Simulation summary

GGA-PBEsol run on Cs2NbCl4I2 (I4/mmm) finished: unit cell volume = 608.0 Å³, number of atoms in the cell = 18
r²SCAN run on CaLaBe4Si4 (P4/mmm) finished: volume of the conventional unit cell (Z = 1) = 156.3 Å³, volume per atom = 15.63 Å³
HSE03 run on CuBiS2 (I-42d) finished: volume of the conventional unit cell = 396.1 Å³, number of formula units Z = 4, volume per atom = 24.75 Å³
r²SCAN run on Mg2InB3 (P-3m1) finished: cell volume = 152.2 Å³, number of atoms in the cell = 12, volume per atom = 12.68 Å³
r2SCAN-L run on Fe4TiSi3 (P4/mmm) finished: unit-cell volume = 86.33 Å³, number of formula units Z = 1, volume per atom = 10.79 Å³
GGA-PBEsol run on Zr6In3C2As (Cm) finished: volume of the unit cell = 462.5 Å³, number of formula units Z = 2
MACE-MPA-0 (machine-learned potential) run on Mg2NiO4 (Cmmm) finished: unit cell volume = 147.9 Å³, number of atoms in the cell = 14
PET-OMat-S (machine-learned potential) run on SnPbSSe (Pmmn) finished: unit cell volume (8 atoms) = 220.3 Å³
r²SCAN run on Mg2Ga2O5 (P21) finished: volume of the conventional unit cell = 236.9 Å³, number of atoms in the cell = 18, volume per atom = 13.16 Å³
r2SCAN0 run on PZO (PbZrO3) (Amm2) finished: unit cell volume = 144.4 Å³, number of formula units Z = 2
rSCAN run on perovskite Ti3AlC finished: volume of the conventional unit cell (Z = 1) = 72.20 Å³, volume per atom = 14.44 Å³
GGA-PBEsol run on iridium oxide (IrO2) (P42/mnm) finished: conventional cell volume = 63.65 Å³, number of atoms in the cell = 6
HSE run on Cu5Sn (R32) finished: unit-cell volume (hexagonal axes) = 245.0 Å³, number of atoms in the cell = 18, volume per atom = 13.61 Å³
DFT-LDA run on Mg3TaAu4 (P4/mmm) finished: unit cell volume = 133.3 Å³, number of atoms in the cell = 8
r2SCAN+D3(BJ) run on ScGa2 (Cmcm) finished: unit-cell volume = 215.5 Å³, number of atoms in the cell = 12
r²SCAN run on CuNi3O6 (Cmmm) finished: cell volume = 181.8 Å³, number of atoms in the cell = 20